Computed values

Crystal; Space group; System; Theory; Result
CuGaF6; R-3, no. 148; -; r2SCAN; "average self-force constant of Cu 386 N/m; average self-force constant of Ga 327 N/m; average self-force constant of F 148 N/m"
stage-1 CsC8; -; -; r2SCAN; partial DOS of C 2p states at E_F per eV and C atom 0.16
SrCa2Pd7Pt2; R-3m, no. 166; -; r2SCAN; DOS at the Fermi level 0.85 per eV per atom
La3Ag2Ga; P-3m1, no. 164; -; r2SCAN; paramagnetic Curie temperature θ_p 46 K
SrTi(BO3)2; R-3; electrons; r2SCAN with spin–orbit coupling; "S (900 K, doping 1e+18 cm⁻³) -865 μV/K; S (900 K, doping 1e+19 cm⁻³) -666 μV/K; S (900 K, doping 1e+20 cm⁻³) -468 μV/K; S (900 K, doping 1e+21 cm⁻³) -274 μV/K"
Ti3Mo3Si4; Amm2; -; PET-OMAD-S (machine-learned potential); minimum optical phonon frequency ω_min at the Γ point (imaginary modes negative) 121.7 cm^-1
NiB; I4_1/amd, no. 141; -; PBEsol+DMFT; "largest long-lived d-shell local moment in the paramagnetic state 0.068 μ_B; largest instantaneous d-shell moment m_inst 1.057 μ_B; quasiparticle mass enhancement factor m*/m_b 1.203"
Na4SeS; P4/mmm; -; r2SCAN; "zz component of the Na electric-field-gradient tensor in its principal axis system 0.085 ×10²¹ V/m²; EFG asymmetry parameter η at the Na site 1; magnitude of the Na quadrupole coupling constant 0.213 MHz; max. NQR freq. (Na) 0.123 MHz; zz component of the Se electric-field-gradient tensor in its principal axis system 1.57 ×10²¹ V/m²; EFG asymmetry parameter η at the Se site 0.00"
Mo2Se3S; P3m1, no. 156; -; r2SCAN+rVV10; gravimetric heat capacity (T = 300 K) 0.292 J/(g K)
Cs3NaPt2(CN)8·3H2O; C2/c, no. 15; -; r2SCAN; band gap E_g neglecting spin-orbit coupling (r2SCAN) 2.37 eV
La2YTe3; Immm, no. 71; -; r2SCAN+rVV10; "Im ε_inter at ħω = 3 eV 1.8; Im ε_inter at ħω = 5 eV 9.6"
CaAl2S4; I422, no. 97; -; PBEsol; static dielectric constant ε_0 12
Ag2CdGeTe3Se; Cm, no. 8; -; r2SCAN+rVV10; "modulus of rigidity (G) 13 GPa; E 36 GPa"
RbBiS2; R3m; -; HSE06; electron effective mass 0.25 m0
Mn2Fe3Pt2Co; Pmm2, no. 25; -; SevenNet-l3i5 (machine-learned potential); formation energy -0.1 eV atom⁻¹
Y3AuSe2; Immm, no. 71; -; HSE06; calculated band-gap energy 0.0 eV
MgCN2; R-3m; +2% biaxial strain in the (0001) plane; G0W0+BSE; "binding energy E_b of the lowest-energy direct exciton 1.260 eV; n_BSE(589 nm) 1.850"
SrAgIrF6; P-31c, no. 163; -; r2SCAN shifted to the HSE06 gap with spin–orbit coupling; "RI at 589 nm (polarization ⊥ c) 1.73; refractive index at 589 nm for light polarized along c 1.70"
NiPtHfO6; P4_2nm, no. 102; -; r2SCAN+U; "density-of-states mass of conduction electrons 12 m0; effective density of states in the conduction band at 300 K 1.1e+21 per cm³; CB1–CB2 separation within the CBM spin channel 0.00 eV; effective mass of holes 2.3 m0; effective hole mass for density of states calculations 5.9 m0; effective density of states at the valence band edge at 300 K 3.6e+20 per cm³"
Ba2SnSb2; Cmc2_1, no. 36; at 300 K; r2SCAN+rVV10; "median mean free path of heat-carrying phonons 19 nm; median group velocity v_g of the heat carriers 1.5 km s⁻¹; thermal-conductivity-weighted median phonon lifetime 12 ps"
TiRuIrIn; F-43m, no. 216; -; r2SCAN; formation energy -0.6 eV atom⁻¹
Al2VS4; C2/m; -; r2SCAN; "3p-projected electron count per Al site in the occupied bands 1.7; 3d-projected electron count per V site in the occupied bands 3.8; centroid of the occupied V 3d PDOS (E_VBM = 0) -1.28 eV; 3p-projected electron count per S site in the occupied bands 4.7; centroid of the occupied S 3p PDOS (E_VBM = 0) -3.92 eV"
Nb6CoGa2; P-62m, no. 189; -; r2SCAN; "4p-projected electron count per Ga site in the occupied bands 2.3; DOS-weighted average of E − E_F over occupied Ga 4p states -2.52 eV"
Tl2Au4S3; Pmmn; -; r2SCAN; "zz component of the Tl electric-field-gradient tensor in its principal axis system -9.47 ×10²¹ V/m²; EFG asymmetry parameter η at the Tl site 0.44"